First-principles data

| Compound | Symmetry | Functional | Result |
|---|---|---|---|
| LaIn(AsO4)2 | No. 82 | r2SCAN shifted to the HSE06 gap | ordinary refractive index at 589 nm 1.98; index of refraction along c at a wavelength of 589 nm 1.96 |
| Sr2HgO2At2 | No. 12 | r2SCAN shifted to the HSE06 gap + SOC | n(589 nm) at 48° from the a axis 2.30; refractive index along the b axis at 589 nm 2.32; refractive index at 15° from [001] at a wavelength of 589 nm 2.43 |
| RbKHg2Br6 | No. 146 | r2SCAN+rVV10 shifted to the HSE06 gap | ordinary refractive index at 589 nm 2.60; index of refraction along c at a wavelength of 589 nm 2.38 |
| C12H13FO4 | No. 4 | r2SCAN+rVV10 shifted to the HSE06 gap | n(589 nm) at 45° from the a axis 1.56; refractive index along the b axis at 589 nm 1.73; refractive index at 33° from [001] at a wavelength of 589 nm 1.82 |
| CsPbBiCl6 | No. 149 | r2SCAN+rVV10 shifted to the HSE06 gap | ordinary refractive index at 589 nm 1.89; index of refraction along c at a wavelength of 589 nm 1.87 |
| Sn2OF2 | P21/m | r2SCAN+rVV10 shifted to the HSE06 gap | n(589 nm) at 8° from the a axis 2.16; principal refractive index at 589 nm (axis nearly normal to the ab plane) 2.30; refractive index along the b axis at 589 nm 2.39 |
| NaAl(PO4)F | C2/c | r2SCAN shifted to the HSE06 gap | refractive index at 589 nm for light polarized almost perpendicular to the bc plane 1.57; refractive index at 6° from [001] at a wavelength of 589 nm 1.57; refractive index along the b axis at 589 nm 1.58 |
| C11H21AuCl4N2 | Cmc21 | r2SCAN+rVV10 shifted to the HSE06 gap | refractive index n along [100] at λ = 589 nm 1.92; refractive index along the b axis at 589 nm 1.71; index of refraction along c at a wavelength of 589 nm 1.88 |